According to DFT (r2SCAN), Pd2Ag4Au3 in C2/m has a bare intraband plasma frequency ħω_p of 6.45 eV, a smallest principal value of unscreened ħω_p of 6.08 eV, a plasmonic figure of merit −ε′/ε″ at 633 nm of 0.68, a solar absorptivity of the opaque material of 30 %, a T_lum (film thickness 10 nm) of 36 % and a spectral width of the indefinite-permittivity range of 0.00 eV.
According to r2SCAN with HSE06 band edges, Pd on Pt's site in MgPdPt2O6 in Cmmm (remark: further charges may be stable) has a ZPL position for hole capture by a center of charge -1 of 1.48 eV, a relaxation energy for hole capture in charge state -1 of 0.23 eV, a mean phonon energy Eph for capture of a hole by the -1 charge state of 49 meV, a Huang–Rhys factor (lower bound) for hole capture in the -1 charge state of 4.7, a classical energy barrier for hole capture by multiphonon emission at charge -1 of 1.70 eV and an emission peak energy for radiative hole capture in charge state -1 of 1.25 eV.
At the DFT (r2SCAN) level, InAlB2P4 in Pmm2, No. 25 (at 5 GPa) (remark: without LO-TO splitting) shows a highest Γ-point phonon frequency of 683 cm⁻¹.
At the DFT (r2SCAN) level, CaGeSi in R3m (remark: metallic, and in good metals electrons carry most of the heat) shows a B/G of 1.26, a longitudinal wave speed cL of 6.15 km/s, a shear wave velocity of 3.82 km/s, a mean sound speed of 4.21 km/s, a θD of 440 K and a lower limit of lattice thermal conductivity of 0.95 W/m-K.